First-principles data

| Crystal | Case | Method | Reflectance at 589 nm [%] | Refractive index at 589 nm | Extinction coefficient at 589 nm | Refractive index at 193 nm | Extinction coefficient at 193 nm |
|---|---|---|---|---|---|---|---|
| NiAs-type scandium monotelluride | -1.5% biaxial strain parallel to (10-10), zero out-of-plane strain | PBEsol | 30.78 | 2.188 | 1.575 | 1.793 | 2.293 |